First-principles data

[DFT-r2SCAN] Na12Hg (Im-3): calculated density = 1.74 g/cm³, energy above the lowest-energy combination of other phases = 17 meV atom⁻¹, E_coh per atom = 1.06 eV/atom, Fermi-level density of states = 0.45 per eV per atom
[DFT-r2SCAN] Y2ScIn3Se6 (C2/m): formation enthalpy = -1.46 eV/atom
[r2SCAN+rVV10 shifted to the HSE06 gap] Na2Zr(OH)6 (P-3): direct absorption edge (α = 1 μm⁻¹) = 6.94 eV, computed optical absorption onset relative to Eg = 0.03 eV, direct absorption edge (α = 10 μm⁻¹) = 7.25 eV, α_direct at λ = 589 nm = 0.00 per μm, ideal solar cell efficiency for a 0.5 μm thick absorber with direct absorption only = 0.0 %
[DFT-r2SCAN] MgAuZn4 (Cmcm): g(EF) = 0.30 per eV per atom
[GW (G0W0 from HSE06)] InAl2As2Sb (P3m1): computed smallest valence-to-conduction band gap at the same k-point = 1.431 eV
[DFT-r2SCAN] HfZr5N5 (C2/m), (20-1) surface, ending in HfZr2N3 over Zr3N2: workfunction = 2.28 eV
[r2SCAN+rVV10] NpBr4F (I4/m): effective valence band density of states (300 K) = 1.2e+20 per cm³, energy separation to the next valence band of the same spin = 0.18 eV, energy offset to the valence-band maximum of the other spin channel = 0.30 eV
[AMSET without the carriers' screening of phonons (r2SCAN's bands fitted to HSE06's, with spin-orbit coupling)] ordered ZnTe0.8S0.2 (Imm2): ratio of POP to total scattering rate for electrons in the pristine crystal at T = 600 K = 96 %, thermoelectric power factor (PF) anisotropy ratio, best/worst axis, with electron doping optimised for the best axis (AMSET, T = 600 K) = 1.3, (S²σ)_max along the best-performing axis (n-type, T = 600 K, AMSET) = 5.2 μW/(cm K²), n-type electrical conductivity from AMSET at a carrier density of 10¹⁹ cm⁻³ and T = 600 K = 171 S/cm, electron drift mobility μ computed using AMSET at a carrier density of 10¹⁹ cm⁻³ and 600 K = 107 cm²/Vs
[r2SCAN+rVV10] ordered Cd0.5Zn0.5Te (I-42d): r2SCAN-BTE phonon thermal conductivity at room temperature, maximised over all directions = 5.53 W/(m K)
[DFT-r2SCAN] V4BS8 (F-43m): maximum on-site magnetic moment = 1.12 μB, volume magnetization μ0M = 0.28 T, unsigned degree of spin polarisation at EF = 100 %, energy advantage of parallel spin alignment over the best alternative arrangement = 8 meV per magnetic atom
[r2SCAN+rVV10] Cu3Nb2N3S (P1): volume per atom = 11.9 Å3/atom
[DFT-r2SCAN] CaRu2Ga2C (P4/mmm): plasma frequency ωp = 3.56 eV, Fermi velocity vF (rms) = 5.83 ×10⁵ m/s, ρ0λ product = 23.4 ×10⁻¹⁶ Ω m², minimum unscreened plasma frequency = 3.54 eV, Drude plasma energy (maximum over directions) = 3.58 eV, ρ0λ along the best axis = 22.0 ×10⁻¹⁶ Ω m²
[DFT-HSE06] La2ScTiO6 (P21/c): maximum absolute local magnetic moment on Ti (atomic-sphere integration) = 0.67 μB
[DFT-HSE06] Mg2V3O8 (P6_3mc): magnetic moment per atom = 0.23 Bohr magnetons per atom
[DFT-PBEsol] Ba2IrZnO6 (Fm-3m) (remark: not the ground state): formation enthalpy = -1.85 eV/atom
[DFT-r2SCAN] SrCa3Cu (Pm-3m): distance between the nearest calcium and copper atoms = 2.89 Å, distance between the nearest strontium and calcium atoms = 4.09 Å
[DFT-PBEsol] FeTeSe (Pmn2_1): volume per atom = 18.1 Å3/atom
[DFT-r2SCAN] Ca3GaAs3 (Pnma), temp. 600 K: frequency ω at which the normalized cumulative κL reaches 50% = 53 cm^-1, frequency ω at which the normalized cumulative κL reaches 90% = 124 cm^-1
[DFT-r2SCAN] Sc6ZnSb2 (P-62m): g(EF) = 0.53 per eV per atom
[DFT-r2SCAN] Sc4NS2 (Cmmm): C44 = 61.1 GPa, C55 = 96.4 GPa, C66 = 61.2 GPa
[r2SCAN with HSE06 band edges] baddeleyite-type niobium oxynitride, Co at the Nb position (Co(Nb)) (remark: further charges may be stable): E(2−/3−) - E_VBM = 1.96 eV, E_CBM - E(2−/3−) = 0.81 eV
[HSE06 + SOC] CsCl-type TiFe, n-type carriers: thermoelectric power (TEP) at 900 K with doping of 1e+18 per cubic centimetre = 10 μV/K, thermoelectric power (TEP) at 900 K with doping of 1e+19 per cubic centimetre = 10 μV/K, thermoelectric power (TEP) at 900 K with doping of 1e+20 per cubic centimetre = 9 μV/K, thermoelectric power (TEP) at 900 K with doping of 1e+21 per cubic centimetre = 6 μV/K
[DFT-r2SCAN] RuPdNi2B2 (Fmm2), -2.4% equibiaxial strain in (010), other strain components zero: total energy per atom referenced to zero strain = 23.20 meV atom⁻¹, average in-plane stress (σxx + σyy)/2 (tensile > 0) = -16.29 GPa
[r2SCAN+rVV10] Y2MoO5(O2) (P2_1): calculated density = 5.36 g/cm³, energy above the lowest-energy combination of other phases = 104 meV atom⁻¹, E_coh per atom = 6.30 eV/atom
[r2SCAN+U and HSE06] CuNiO2 (C2/m): maximum polar-mode LO frequency ωLO = 624 cm^-1
[DFT-r2SCAN] MgAlO(PO4) (P21/c), at 600 K: κph ∥ a = 4.1 W/(m K), κL,b = 4.2 W/(m K), lattice thermal conductivity along the c axis = 3.9 W/(m K)
[DFT-r2SCAN] MnSn3 (P-1): calculated density = 7.05 g/cm³, energy above the lowest-energy combination of other phases = 127 meV atom⁻¹, E_coh per atom = 3.15 eV/atom, Fermi-level density of states = 0.48 per eV per atom
[r2SCAN + SOC] NaPd3Si2 (Imm2) (remark: The undoped crystal's own electrons and holes change the coefficient by 10 μV/K or more up to 10²¹ per cm³ at 300 K, up to 10²¹ at 600 K and up to 10²¹ at 900 K, and the second set's often at heavier doping and lower temperature too. Those values, of which some even have their sign reversed, hang on the overlap, and on giving electrons and holes the same relaxation time. HSE06 gives these bands no gap): conductivity-to-relaxation-time ratio (undoped, a direction, 300 K) = 170 ×10¹⁸ per Ω m s, conductivity-to-relaxation-time ratio (undoped, a direction, 600 K) = 170 ×10¹⁸ per Ω m s, conductivity-to-relaxation-time ratio (undoped, a direction, 900 K) = 170 ×10¹⁸ per Ω m s, intrinsic electrical conductivity in the b direction divided by the relaxation time at room temperature = 210 ×10¹⁸ per Ω m s, intrinsic electrical conductivity in the b direction divided by the relaxation time at 600 K = 210 ×10¹⁸ per Ω m s, intrinsic electrical conductivity in the b direction divided by the relaxation time at 900 K = 210 ×10¹⁸ per Ω m s
[r2SCAN+rVV10] AgIn5Te8 (C2): conduction-band effective mass at 2° from the normal to the (001) plane = 0.13 m0, electron effective mass at 2° from the a axis = 0.15 m0, b-axis electron effective mass = 0.18 m0
[DFT-r2SCAN] Sc3Co2Ni (P4/mmm): absorption cross section per unit volume of a small sphere in water from 400 to 700 nm = 14 μm²/μm³, absorption cross section per unit volume of a small sphere in water from 700 to 1350 nm = 7.9 μm²/μm³
[DFT-r2SCAN] Ta2Ru (I4/mcm): density of electronic states g(E) within roughly 0.2 eV on either side of the Fermi level = 0.897 states/eV per atom, polarization-averaged intraband plasma energy = 3.522 eV, intraband plasma frequency ωp (E ∥ ab) = 3.386 eV, intraband plasma frequency ωp (E ∥ c) = 3.779 eV, ⟨ρλ⟩ (orientational average) = 13.51 10⁻¹⁶ Ω m², basal-plane ρλ = 14.23 10⁻¹⁶ Ω m²
[DFT-r2SCAN] copper monofluorophosphate(011) surface (P-1), top layer F, then O: change in distance of the outermost F atoms from the slab midplane on relaxation = 0.03 Å